CaZrN2 [No. 166] by derived from HSE06, and from the study of doping limits (r²SCAN, against HSE06's band edges) => Fermi energy range ΔEF between the two doping limits 1.92 eV